| crystal | space group | method | abs. cross section per particle volume (small sphere in water, 400–700 nm) [μm²/μm³] | abs. cross section per particle volume (small sphere in water, 700–1350 nm) [μm²/μm³] |
|---|---|---|---|---|
| Sc₃NiC₄ | Immm | r²SCAN | 16 | 7.4 |
| NiIr₂Zn₈ | Immm | r²SCAN | 17 | 4.9 |